Simulation summary

We ran PBE on Al3Pb (space group Pm-3m) and found that its ω_max(Γ) of the simulation cell is 191.7 1/cm.
We ran PBE on ScMgSi (space group Pnma, #62) and found that its mass density is 2.82 g/cc, its energy above the convex hull of competing phases is 79 meV atom⁻¹, its atomization energy per atom is 3.87 eV per atom and its DOS at E_F is 0.74 per eV per atom.
We ran r2SCAN on AgCuSn2 (space group Pmm2, #25) (remark: doubtful) and found that its average electron speed at the Fermi level is 9.638 10⁵ m/s.
When ordered Hf0.25Zr0.5Ti0.25Se2 (space group I-42m, #121) is calculated with SevenNet-0+D3(BJ) (machine-learned potential), the lowest optical phonon frequency at Γ (imaginary shown as negative) is 54.74 1/cm.
Experiment gives Ag (Fm-3m) a density of 10.5 g/cm³ (bulk) and a = 4.08 Å (cubic, 300 K). We ran PBEsol on Ag (space group Fm-3m, #225) and found that its mass density is 10.77 g/cc, its ⟨d_NN⟩ is 2.865 Å, its lattice constant a is 4.052 Å and its mean distance d_avg of the 12 nearest atoms from the Ag site is 2.865 Å.
We ran PBEsol on the (11-20) Ga3PAs2 surface (space group P3m1, #156) (thickness t = 9.9 Å) and found that its E_surf is 0.74 J/m².
When Pb(SCN)Cl (space group Pnma) is calculated with r2SCAN+rVV10, the lowest optical phonon frequency is 28 1/cm, the top of the phonon spectrum at Γ with the LO–TO correction applied is 2131 1/cm, the total bandwidth of hyperbolic dispersion is 152 1/cm and the lowest polar phonon frequency is 57 1/cm.
We ran HSE06 on RbLaO2 (space group R-3m, #166) and found that its calculated electronic band gap is 4.86 eV.